DFT results

When CoCuAl3 (P3m1, no. 156) is calculated with EAM (force field), the frequency of the lowest Γ-point optical mode (negative values denote imaginary frequencies) is 105.8 cm-1.